Task: estimate the r2SCAN+rVV10 result for C12H18F12FeN6Sb2 [R-3].
Answer: V/N 11 Å³ per atom

Q: What does r2SCAN give for Sc3SiSe2 [#15]?
A: The formation enthalpy is -1.5 eV per atom.

Q: What does r2SCAN give for CaAg3Au [#107]?
A: The volume-specific absorption cross-section σ_abs/V of a small sphere in H₂O (400–700 nm) is 39 μm²/μm³ and the volume-specific absorption cross-section σ_abs/V of a small sphere in H₂O (700–1350 nm) is 5.3 μm²/μm³.

Task: estimate the r2SCAN result for NaAu(SO4)2 [#14].
Answer: S NQCC (absolute value) 9.46 MHz and highest-frequency S NQR line 5.03 MHz

Q: What does BEEF-vdW, on RPBE's structures give for the (001) surface of WSi [P4/nmm] (slab: large)?
A: The C adsorption energy (BEEF-vdW) is 1.47 eV, the O adsorption energy (BEEF-vdW) is -0.35 eV and the E_ads(C) − E_ads(O) (BEEF-vdW) is 1.82 eV.

Task: estimate the r2SCAN+U result for the (100) face of SrMoSiO5 [#15] (terminated by O over O and SrMoSiO, from the bulk band edges).
Answer: conduction band minimum below the vacuum level 3.9 eV

Q: What does r2SCAN give for LaVSi3 [#194]?
A: The largest magnetic moment from the spin density integrated over an atomic sphere is 1.27 μ_B, the splitting between spin-up and spin-down bands averaged over the top 1 eV of filled states is 0.039 eV, the average spin splitting in the lowest 1 eV of unoccupied states is 0.049 eV, the maximum spin polarisation of the current is 0.0 % and the energy by which the best altermagnetic configuration is favored over the best non-altermagnetic one is 31 meV per magnetic atom.

Task: estimate the r2SCAN result for BaNiRhSb2 [I-4m2].
Answer: average Bader charge of Ba 1.31 e, average Bader charge of Ni -0.17 e, average Bader charge of Rh -0.68 e and average Bader charge of Sb -0.23 e